Calculated properties

Within DFT-r2SCAN, BaIr5Si3 (Cmcm, #63) is found to have a DOS at EF with SOC of 0.61 per eV per atom.

Within DFT-r2SCAN, ScZrPd (P4mm, #99) is found to have a heat of formation of -0.55 eV/atom.

C14H10O5 (P-1, #2) was studied in r2SCAN+rVV10 shifted to the HSE06 gap, where its direct absorption onset at α = 1 μm⁻¹ equals 4.02 eV, its computed absorption onset energy minus bandgap equals 0.05 eV, its direct absorption onset at α = 10 μm⁻¹ equals 4.06 eV, its direct contribution to the absorption coefficient at 589 nm equals 0.00 per μm and its ideal solar conversion efficiency of a 0.5 micron thick PV cell without phonon-assisted absorption equals 0.0 %.

Zr2NiGa3 (Cm) was studied in DFT-r2SCAN, where its V/N equals 16.6 Å³ per atom.

Within r2SCAN+rVV10 with HSE06 band edges, a La monovacancy in KLaS2 (R-3m, #166) (under the most favorable growth conditions for the defect) (remark: further charges may be stable) is found to have a formation energy in the +3 charge state with the Fermi level at the valence band maximum of 0.63 eV, a formation energy in the +2 charge state with the Fermi level at the valence band maximum of 1.41 eV, a formation energy in the +1 charge state with the Fermi level at the valence band maximum of 2.00 eV, a formation energy in the 0 charge state with the Fermi level at the valence band maximum of 3.64 eV, a formation energy in the -1 charge state with the Fermi level at the valence band maximum of 4.80 eV and a formation energy in the -2 charge state with the Fermi level at the valence band maximum of 6.13 eV.

Within DFT-r2SCAN, neutral H in an interstitial position in Ba2Rh (P-3m1, #164) (simulation box of 27 atoms) is found to have a maximum host-atom displacement Δr_max of 1.144 Å.

SrF3 (P2_1/m, #11) was studied in DFT-r2SCAN, where its average Bader volume of Sr equals 15.9 Å^3 and its average Bader volume of F equals 13.3 Å^3.

the (0001) Y2Co7 surface (R-3m, #166) (a half-occupied layer of Co termination above Y) was studied in DFT-r2SCAN, where its electron work function equals 2.79 eV.

Mo on the Cr site (site 1 of 2) in HfNb2Cr2N5 (R3m, #160) (1 of 8 replaced) was studied in PBEsol+DMFT, where its largest persistent d-electron local moment in the paramagnet equals 2.559 Bohr magnetons and its largest unscreened (instantaneous) d-shell local moment equals 2.849 Bohr magnetons.

Within DFT-r2SCAN, YMgCuP2 (P3m1, #156) (remark: signs depend on the cell's orientation) is found to have an ionic contribution to the clamped EO tensor element r13 of -3.18 pm/V, an ionic contribution to the clamped EO tensor element r51 of -1.28 pm/V, an ionic contribution to the clamped EO tensor element r33 of -1.16 pm/V and an ionic contribution to the clamped EO tensor element r22 of 0.21 pm/V.

Within DFT-PBEsol, a slab model of the (110) surface of FeCoZn (with a thickness of about 10 Å) is found to have an electron work function of 4.98 eV.

Within PET-OMAD-S (machine-learned potential), ScPdSi (Pnma, #62) is found to have a B0 of 130 GPa.

La3CeCu2O8 (P4mm, #99) was studied in DFT-HSE06, where its computed electronic band gap equals 0.00 eV.

The (10-10) surface of KAuF6 (R-3m) (ending in F over 2 F and KAu, from the bulk band edges) was studied in DFT-HSE06, where its conduction band minimum below the vacuum level equals 6.50 eV.

PtAgSn2 (P-3m1, #164) was studied in DFT-r2SCAN, where its ρ × λ (worst axis) equals 17.0 ×10⁻¹⁶ Ω m².

Within DFT-r2SCAN, MnNi4Au (F-43m, #216) is found to have an optical absorption per unit volume of a small spherical particle in water between 400 and 700 nm of 17 μm²/μm³ and an optical absorption per unit volume of a small spherical particle in water between 700 and 1350 nm of 4.7 μm²/μm³.

Within DFT-r2SCAN, SrRhPdGa2 (I-4m2, #119) is found to have an ε2^inter(3 eV) of 7.6 and an ε2^inter(5 eV) of 4.5.

Within DFT-r2SCAN, a film of PdCoO2 on GaAs(110) is found to have an energy per unit interface area of -1.36 J/m2.

Within PBE0, PbHgSe2 (Pnma, #62) (remark: doubtful: it includes the strain energy of another functional's geometry) is found to have a total-energy difference E − E_P3m1 of 10.71 meV/atom.

Within DFT-r2SCAN, PbLuCuSeS2 (Cmcm, #63) is found to have a S-site Vzz of 2.69 ×10²¹ V/m², an EFG asymmetry (S) of 0.14, a magnitude of the S quadrupole coupling constant of 4.51 MHz and a maximum sulfur nuclear quadrupole resonance (NQR) frequency of 2.26 MHz.

Within DFT-r2SCAN, SrAl2Ge2O8 (P-3, #147) (at a temperature of 600 K) is found to have a 3rd-order/2nd-order force ratio in percent for thermal displacements with classical statistics of 22, a four-phonon scattering as a percentage of all scattering of heat-carrying phonons of 24 and a coherence contribution to lattice thermal conductivity in percent of 18.

A N monovacancy in β-Ca3N2 was studied in r2SCAN with HSE06 band edges (remark: further charges may be stable), where its E_ZPL (hole capture, initial charge +1) equals 0.95 eV, its relaxation energy E_rel (hole capture, initial charge +1) equals 0.29 eV, its mean phonon energy ħω for hole capture at q = +1 equals 44 meV, its lower limit on the Huang–Rhys factor for hole capture by a center of charge +1 equals 6.5, its classical nonradiative hole-trapping barrier (defect charge +1 before capture) equals 0.39 eV and its luminescence band maximum for radiative capture of a hole by the defect with charge +1 equals 0.67 eV.

Within DFT-r2SCAN, Fe2NbAl (P4/mmm, #123) is found to have an optical absorption per unit volume of a small spherical particle in water between 400 and 700 nm of 11 μm²/μm³ and an optical absorption per unit volume of a small spherical particle in water between 700 and 1350 nm of 3.3 μm²/μm³.

Ag2CuAl (P2/m) was studied in DFT-PBEsol, where its lowest optical-branch frequency at the BZ center (negative for an imaginary mode) equals 45.64 cm-1, its electron-phonon interaction constant lambda equals 0.353 and its mean free path le of conduction electrons at 300 K equals 13.90 nm.

Holes in cubic Hf3N4 (I-43d) was studied in r2SCAN + spin-orbit coupling, where its maximum power factor per unit relaxation time (PF/τ) at 300 K equals 6.5 ×10¹⁰ W/(m K² s), its maximum power factor per unit relaxation time (PF/τ) at 600 K equals 23 ×10¹⁰ W/(m K² s) and its maximum power factor per unit relaxation time (PF/τ) at 900 K equals 46 ×10¹⁰ W/(m K² s).

SrVO2(SeO3)F (Pbca) was studied in DFT-r2SCAN, where its computed electronic band gap equals 3.29 eV.

Sc5MgPd6 (Immm, #71) was studied in DFT-r2SCAN, where its heat of formation equals -0.88 eV/atom.

Within DFT-HSE06, Br on the S site in WSTe (F-43m, #216) (1 of 16 replaced) (remark: doubtful: the cells may differ in a second way, such as a distortion that only some of them made, so their differences needn't come from the stated change) is found to have a density of electronic states g(E) within roughly 0.4 eV on either side of the Fermi level of 0.438 states/eV per atom.

BaCd2AgSi (I4mm, #107) was studied in PET-OMAD-S (machine-learned potential), where its heat of formation equals -0.26 eV/atom.

Within DFT-r2SCAN, Ti4AgC3 (P63/mmc) is found to have a V/N of 12.2 Å³ per atom.

Within r2SCAN+U, InWO2 (C2/m, #12) is found to have an O-site Vzz of -1.54 ×10²¹ V/m², an EFG asymmetry (O) of 0.80, a magnitude of the O quadrupole coupling constant of 0.950 MHz and a maximum oxygen nuclear quadrupole resonance (NQR) frequency of 0.260 MHz.

Y3Sc2Ga2N7 (I4/mmm) was studied in DFT-r2SCAN, where its V/N equals 12.5 Å³ per atom.